Simulation summary

AuCsC8 (No. 47) / r2SCAN+rVV10 / net moment per formula unit: 0.00 μB
Zn2Ir2Li (No. 166) / r2SCAN+rVV10 / net moment per formula unit: 0.00 μB
SnBiTe (No. 156) / r2SCAN+rVV10 / net moment per formula unit: 0.00 μB
Mn6Mg4CsO15 (No. 229) / r2SCAN+U / net moment per formula unit: 21.00 μB